Ba<sub>2</sub>Sb in No. 139 / DFT-r2SCAN / net magnetic moment: 0.22 μB per formula unit
MgSn<sub>3</sub>Sb<sub>3</sub>Te in No. 221 / r2SCAN+rVV10 / total magnetic moment: 0.00 μB/formula unit
AlVW<sub>2</sub>O<sub>8</sub> in No. 13 / r2SCAN+U (remark: the magnetic order is undecided) / total magnetic moment: 0.00 μB per formula unit
CsFeF<sub>6</sub> in No. 148 / vdW-DF-cx (remark: other calculations of this phase find no net moment) / net magnetic moment: 3.00 μB per formula unit
cerium ruthenium antimonide (CeRu2Sb2) in I4/mmm / DFT-HSE06 (remark: another spin order may be lower) / magnetic moment: 0.93 μB/formula unit
NF3 in R3c / r2SCAN+rVV10 / magnetic moment per formula unit: 0.00 μB
Co2PtRh in Cmmm / DFT-PBE (remark: another spin order may be lower) / magnetic moment: 4.79 μB per formula unit
NaCuMnSe<sub>2</sub> in No. 11 / DFT-r2SCAN / magnetic moment: 0.00 μB per formula unit
Ra2CrWO6 in P-6m2 / r2SCAN+U+rVV10 / net magnetic moment: 0.00 μB per formula unit
VMoS<sub>3</sub>Se in No. 8 / DFT-PBEsol (remark: another spin order may be lower) / net magnetic moment: 0.67 μB/formula unit
Cu<sub>2</sub>NiSe<sub>3</sub> in No. 187 / HSEsol (remark: another spin order may be lower) / magnetic moment: 1.52 μB/formula unit
CsCoFeO<sub>4</sub> in No. 5 / r2SCAN+U / magnetic moment: 0.00 μB per formula unit
AgHg<sub>2</sub>GaTe<sub>4</sub> in No. 121 / DFT-HSE06 / magnetic moment: 0.00 μB per formula unit
Pd<sub>4</sub>Ag<sub>3</sub>Zn in No. 123 / DFT-r2SCAN / magnetic moment: 0.00 μB/formula unit
Rh2Si in Pnma / LAK / total spin moment: 0.00 μB per formula unit
GaBr<sub>3</sub>Cl<sub>6</sub> in No. 155 / rev-vdW-DF2 / net moment: 0.00 μB/formula unit